First-principles data

[r²SCAN+rVV10] Rb2ScPuSe4 (space group P2/m): magnetisation = 0.25 T
[r²SCAN+rVV10] C14H20CoN8O8 (space group P-1, triclinic): magnetisation = 0.076 T
[r2SCAN meta-GGA] Zr3CoAl3Si2 (space group P-62m): magnetisation = 0.12 T, spin polarisation at Fermi level = -1 %
[r2SCAN meta-GGA] La6FeGe2S14 (space group P3, trigonal): magnetisation = 0.086 T
[r²SCAN+rVV10] neptunium monoantimonide (space group P4/mmm, tetragonal): magnetisation = 0.93 T, spin polarisation at Fermi level = 63 %
[r2SCAN meta-GGA] Cs3LiHg2F9 (space group P-3m1, trigonal): magnetisation = 0.045 T, spin polarisation at Fermi level = -100 %
[r2SCAN meta-GGA] Ag2CdPuO6 (space group R-3, rhombohedral): magnetisation = 0.17 T, spin polarisation at Fermi level = -63 %